Calculated properties

[r²SCAN] HfPdAuIn (F-43m): permittivity at 633 nm (ε1) = -1.9, permittivity at 633 nm (ε2) = 12
[r²SCAN] Ca3Ga2Al3 (P6_3/mmc): permittivity at 633 nm (ε1) = 0.51, permittivity at 633 nm (ε2) = 20